Tl2Ni3F8 [R-3m] was studied in r2SCAN+U, where its formation energy per atom equals -2.16 eV atom⁻¹.
Within r2SCAN+rVV10, In2(N2H6)F8·2H2O [P-1] is found to have a n(N 2p) per atom summed over filled states of 3.7, a N 2p-band center vs. VBM (occupied states) of -6.04 eV, a n(H 1s) per atom summed over filled states of 0.4, a H 1s-band center vs. VBM (occupied states) of -5.78 eV, a n(In 5s) per atom summed over filled states of 0.4 and an In 5s-band center vs. VBM (occupied states) of -4.15 eV.
Within r2SCAN, MoNi2Pt2 [C2/m] is found to have a mean imaginary part of the interband dielectric function from 800 to 2500 nm of 60.
Within HSE06, Sn3S2BrCl [Cm] (in the Pb3S2BrCl lattice) (remark: without LO-TO splitting) is found to have a highest optical phonon frequency at Γ of 265 cm^-1.
Within HSE06, LiZnP3O9 [P2_12_12_1] is found to have a calculated bandgap energy of 7.37 eV.
a cubic BaNbO3(211) slab was studied in r2SCAN, where its γ_surf equals 1.49 J/m².
Within r2SCAN+rVV10, C6H7Cl2N [P-1] is found to have an electron effective mass of 5.60 m₀.
NiPdO3 [R-3] (T = 300 K) was studied in r2SCAN+U, where its lattice thermal conductivity κ_L of an individual 100 nm crystallite along the a axis equals 14 W m-1 K-1, its single-grain lattice thermal conductivity κ_l (b axis, 100 nm grain) equals 14 W m-1 K-1 and its single-grain lattice thermal conductivity κ_l (c axis, 100 nm grain) equals 9.9 W m-1 K-1.
Within r2SCAN+rVV10, SrLa4Se5 [I4/mmm] is found to have an orbital-resolved DOS at E_F for Sr 4d (eV⁻¹ per Sr atom) of 0.25, an orbital-resolved DOS at E_F for La 5d (eV⁻¹ per La atom) of 0.88, an orbital-resolved DOS at E_F for La 4f (eV⁻¹ per La atom) of 0.21 and an orbital-resolved DOS at E_F for Se 4p (eV⁻¹ per Se atom) of 0.060.
Within PBEsol, AgCu2PTe4 [I-42m] is found to have a G_H of 20.30 GPa, a VRH Young's modulus of 54.59 GPa, an elastic stiffness constant C11 of 77.48 GPa, an elastic stiffness constant C12 of 51.67 GPa, an elastic stiffness constant C13 of 49.99 GPa and an elastic stiffness constant C33 of 69.78 GPa.
Within r2SCAN, Li3Dy2TmSe6 [C2/m] is found to have a n(Dy 5d) per atom summed over filled states of 1.8, a n(Tm 5d) per atom summed over filled states of 1.8, a n(Se 4p) per atom summed over filled states of 4.9 and a Se 4p-band center vs. VBM (occupied states) of -1.90 eV.
Na3Mg2UTe6 [C2/m] was studied in r2SCAN+rVV10, where its phonon band centre equals 115 cm^-1, its Debye temperature θ_D from the average phonon frequency equals 220 K, its maximum phonon gap width Δω_max equals 0 cm^-1, its zero-point vibrational energy equals 21.4 meV atom⁻¹ and its gravimetric heat capacity at constant volume (298 K) equals 0.259 kJ/(kg K).
Within r2SCAN, CaMgIn6 [P-6m2] is found to have a stiffness coefficient c11 of 54.1 GPa, a stiffness coefficient c12 of 40.3 GPa, a stiffness coefficient c13 of 36.0 GPa, a stiffness coefficient c33 of 49.4 GPa and a stiffness coefficient c44 of 5.8 GPa.
Within CAM-B3LYP, Sr12Si3GeO4 [Pm] is found to have a calculated min. direct gap of 3.151 eV.
Within r2SCAN, Lu2O3 [R-3c] is found to have a stiffness coefficient c11 of 296 GPa, a stiffness coefficient c12 of 143 GPa, a stiffness coefficient c13 of 107 GPa, a stiffness coefficient c33 of 214 GPa, a stiffness coefficient c44 of 79.0 GPa and a stiffness coefficient c14 of 8.9 GPa.
Within r2SCAN, LiSi2B [P42/nmc] is found to have a conduction-band Fröhlich electron–phonon coupling constant of 0.167, an E_b (electron polaron) of 8.9 meV, a polaron-renormalized electron effective mass of 0.51 m₀, a hole polaron coupling constant (Froehlich alpha) of 0.123, a hole polaron binding energy of 6.5 meV and a polaronic hole mass of 0.27 m₀.
Within r2SCAN+rVV10, PdSn4P2 [P2/m] is found to have a bare conduction-electron plasma energy E_p of 3.38 eV, an unscreened plasma energy (minimum over polarisation directions) of 2.54 eV, an energy of the lowest-lying plasmon of 14.89 eV, a solar-weighted absorptance of an optically thick sample of 53 %, a daylight transmission at 10 nm thickness of 23 % and a spectral width of the indefinite-permittivity range of 0.00 eV.
Within r2SCAN+rVV10 with HSE06 band edges, Pm on Ag's site in AgInTeSe [Cc] (in the growth that favours it most) (remark: further charges may be stable) is found to have a formation energy at the VBM for charge state +2 of 1.23 eV and a formation energy at the VBM for charge state 0 of 2.99 eV.
Within HSE06 + SOC, the Zn0.875Cd0.125Se0.0625Te0.9375/In0.125Al0.875As0.125Sb0.875 heterojunction on a (110) CdSe substrate is found to have a valence band offset E_v(Zn0.875Cd0.125Se0.0625Te0.9375) − E_v(In0.125Al0.875As0.125Sb0.875) of -0.451 eV, a calculated band gap E_g of Zn0.875Cd0.125Se0.0625Te0.9375 of 1.771 eV and a calculated band gap E_g of In0.125Al0.875As0.125Sb0.875 of 1.414 eV.
Ga2VO4 [Imma] was studied in PBEsol+DMFT at 600 K, where its minimum of the magnetic-ion character at the VBM and at the CBM (DMFT, 0 if gapless or if the gap is set by a wide band) equals 1 %.
Within r2SCAN, Pu2AsON [P3m1] is found to have a density of states at the Fermi level with spin-orbit coupling of 0.34 per eV per atom.
Tl2Dy2ZrSe6 [C2/m] was studied in r2SCAN+rVV10, where its electron effective mass equals 0.77 m₀.
Within r2SCAN, Y4TiN4 [R-3m] is found to have a shear modulus μ of 55 GPa and a modulus of elasticity in tension of 144 GPa.
Within r2SCAN, AgIn5Se8 [P-42m] is found to have a lowest Γ-point phonon frequency excluding acoustic modes (imaginary reported as negative) of 33.65 cm^-1, an isotropic average of the lattice thermal conductivity tensor at 300 K of 2.191 W m-1 K-1, a lattice contribution to the thermal conductivity normal to the c axis at 300 K of 2.696 W m-1 K-1, a lattice thermal conductivity κ_L along c at 300 K of 1.179 W m-1 K-1 and an average lattice thermal conductivity of the isotopically pure crystal at 300 K of 2.209 W m-1 K-1.
Within r2SCAN+D4, nitronium nitrate (N2O5) is found to have an electron effective mass of 7.23 m₀.
the TaN-terminated ditantalum nitride (−12−11)–vanadium (110) interface was studied in r2SCAN+rVV10 (remark: this method failed its lab check), where its W_sep equals 4.74 J/m², its W_ad (capped at 2γ_metal) equals 4.74 J/m² and its contact angle (CA) equals 52 deg.
SrHfS3 [P2_1/m] was studied in r2SCAN shifted to the HSE06 gap, where its n(0) equals 2.48, its high-frequency dielectric constant equals 6.16, its refractive index at 589 nm equals 2.70, its long-wavelength Δn equals 0.221, its double refraction for 589 nm light equals 0.260 and its direct absorption onset at α = 1 μm⁻¹ equals 2.42 eV.
Within r2SCAN shifted to the HSE06 gap, NASICON-type RbZr2(AsO4)3 is found to have a n(0) of 1.69, a high-frequency dielectric constant of 2.87, a refractive index at 589 nm of 1.72, a long-wavelength Δn of 0.025, a double refraction for 589 nm light of 0.026 and a reciprocal dispersive power of 45.
Within r2SCAN, Tm4HfN5 [I4/m] is found to have an unscreened plasma frequency ω_p from the r²SCAN functional of 4.38 eV, a r2SCAN resistivity of a square wire of width 8 nm at 300 K of 35.7 μΩ-cm, a r2SCAN electron-phonon resistivity at 77 K in the Ziman approximation of 1.35 μΩ-cm, a τ_Drude (300 K, r2SCAN) of 15.0 fs, a temperature coefficient of the phonon-limited resistivity at 300 K of 0.470 % per K and a resistivity ratio of the least conductive to the most conductive direction at the r2SCAN level of 1.04.
La3YAl2 [Pmc21] was studied in r2SCAN, where its imaginary part of the interband dielectric function at 0.5 eV equals 50, its imaginary part of the interband dielectric function at 0.75 eV equals 48, its imaginary part of the interband dielectric function at 1 eV equals 45, its imaginary part of the interband dielectric function at 1.25 eV equals 34, its imaginary part of the interband dielectric function at 1.5 eV equals 31 and its imaginary part of the interband dielectric function at 2 eV equals 23.
Within PBEsol+DMFT, CaFeOTe [P2_1/m] (in the CaFeOSe lattice) is found to have a highest long-lived on-site d-electron moment in the paramagnetic (PM) phase of 3.734 μB and a largest unscreened (instantaneous) d-shell local moment of 3.775 μB.
Within LDA, FeCoAs [P-62m] is found to have a magnetic moment of 0.71 μB/atom.